Calculated properties

Li12SiH16 (space group I-43m) by r²SCAN -> volume of the conventional unit cell (58 atoms) 523.2 Å³
ordered Zn0.75Cd0.25Se (space group Amm2) by SevenNet-0 (machine-learned potential) -> volume of the conventional unit cell 422.6 Å³, number of atoms in the cell 16
Mo4GeSi7 (space group Pmm2) by r²SCAN -> volume of the unit cell 162.8 Å³, number of formula units Z 1
rock-salt RbCl by PBE -> unit-cell volume (Z = 4) 299.2 Å³, volume per atom 37.40 Å³
RuAsTe (space group P21/c) by r2SCAN+rVV10 -> unit cell volume 236.6 Å³, number of formula units Z 4
SnP2S6 (space group R3) by PBE+D3 -> unit cell volume (hexagonal axes, 27 atoms) 597.2 Å³
MgNi5Al4 (space group P4/mmm) by r²SCAN -> cell volume (10 atoms) 121.5 Å³
L12 Al3Li by PBE -> unit cell volume (4 atoms) 65.24 Å³, volume per atom 16.31 Å³
AsInS2 (space group R3m) by HSE06 -> unit-cell volume (hexagonal axes, 12 atoms) 284.0 Å³, volume per atom 23.66 Å³
Zn3Zr2Hf (space group P4/mmm) by HISS -> cell volume (6 atoms) 109.3 Å³
Mo3V (space group Fm-3m) by r2SCAN+rVV10 -> unit cell volume (Z = 4) 239.4 Å³, volume per atom 14.96 Å³
V4AlMgO8 (space group F-43m) by r²SCAN -> unit cell volume (Z = 4) 572.3 Å³
Co12TaTi3 (space group R-3m) by SevenNet-0 (machine-learned potential) -> conventional cell volume (hexagonal axes) 564.0 Å³, number of atoms in the cell 48, volume per atom 11.75 Å³
Co2GeO3 (space group P-1) by r2SCAN+U -> unit cell volume (12 atoms) 149.8 Å³
Y3InN2 (space group P63/mmc) by PBEsol -> conventional cell volume (Z = 2) 221.3 Å³
AlBN2 (space group Cmm2) by optB88-vdW -> cell volume (Z = 2) 95.66 Å³
MnTa3 (space group P4/mmm) by PBEsol -> unit-cell volume 63.20 Å³, number of formula units Z 1, volume per atom 15.80 Å³
LuLiSiO4 (space group I-4) by r²SCAN -> volume of the unit cell (14 atoms) 146.6 Å³
Ta2Nb3N5 (space group Amm2) by PET-MAD-S 1.6 (machine-learned potential) -> volume of the unit cell 217.3 Å³, number of atoms in the cell 20, volume per atom 10.86 Å³
InAgS2 (space group Fdd2) by SevenNet-l3i5 (machine-learned potential) -> volume of the unit cell (32 atoms) 809.4 Å³, volume per atom 25.29 Å³
RbZrS2F (space group P21/m) by r2SCAN+rVV10 -> unit cell volume 243.8 Å³, number of formula units Z 2
Mo2InRbO8 (space group P-3m1) by r²SCAN -> unit cell volume (12 atoms) 225.4 Å³
MgBaLi3 (space group Cm) by r²SCAN -> cell volume V (30 atoms) 910.2 Å³
L10 IrMn (space group P4/mmm) by r²SCAN -> volume of the conventional unit cell (Z = 1) 27.32 Å³
Ca3Pb (space group Pm-3m) by r²SCAN -> unit cell volume (Z = 1) 128.0 Å³
AgNb3 (space group P4/nmm) by PBEsol -> conventional cell volume 138.9 Å³, number of atoms in the cell 8
Al2CoCu (space group Fm-3m) by LDA -> volume of the conventional unit cell (Z = 4) 186.0 Å³, volume per atom 11.62 Å³
NaSeH (space group Pbcm) by PBEsol -> volume of the conventional unit cell (Z = 4) 224.9 Å³, volume per atom 18.75 Å³
CaRb2H4 (space group I4/mmm) by r²SCAN -> volume of the unit cell (Z = 2) 296.8 Å³, volume per atom 21.20 Å³
scheelite-type WCaO4 by optB88-vdW -> unit-cell volume 317.9 Å³, number of atoms in the cell 24
Li5Ti3O8 (space group F222) by r2SCAN+U -> unit cell volume 570.9 Å³, number of formula units Z 4
GaCuMg2Se4 (space group I-4) by HSE06 -> cell volume (Z = 2) 386.8 Å³